First-principles data

W₂Nb₃C₅ (P-6m2, no. 187) was studied in DFT-r2SCAN, where its cell volume V equals 110.8 Å³ and its number of atoms in the cell equals 10.
Co2Cr3MnC4 (Cmcm) was studied in DFT-PBE, where its cell volume V equals 350.4 Å³ and its number of atoms in the cell equals 40.
Within LAK, K3NaS2O8 (P-3m1) is found to have a cell volume V of 197.0 Å³ and a number of formula units Z of 1.
Within SevenNet-0+D3(BJ) (machine-learned potential), HfZrGe₂O₈ (Cm, no. 8) is found to have a cell volume V of 299.7 Å³ and a number of formula units Z of 2.
Within DFT-PBEsol, rocksalt GaN (Fm-3m, no. 225) is found to have a cell volume V (8 atoms) of 75.30 Å³.
Pb₂SSe (P4/mmm, no. 123) was studied in PET-OMat-S (machine-learned potential), where its cell volume V equals 114.4 Å³ and its number of atoms in the cell equals 4.
Within DFT-PBEsol, CaMg3Ta2N6 (P1) is found to have a cell volume V (12 atoms) of 166.2 Å³ and a volume per atom of 13.85 Å³.
Within DFT-r2SCAN, In4GaTe4Se (Imm2) is found to have a cell volume V of 568.3 Å³ and a number of atoms in the cell of 20.
Within revPBE, Ti (P6/mmm, no. 191) is found to have a cell volume V of 52.62 Å³, a number of atoms in the cell of 3 and a volume per atom of 17.54 Å³.
Sn₂Si₃CGe₄ (R3m, no. 160) was studied in DFT-PBEsol, where its cell volume V (hexagonal axes, 30 atoms) equals 649.2 Å³ and its volume per atom equals 21.64 Å³.
TiPtSe₄ (P2/m, no. 10) was studied in r²SCAN+D3(BJ), where its cell volume V equals 131.5 Å³ and its number of atoms in the cell equals 6.
Within DFT-r2SCAN, NbFe2B4 (Immm) is found to have a cell volume V of 121.5 Å³ and a number of atoms in the cell of 14.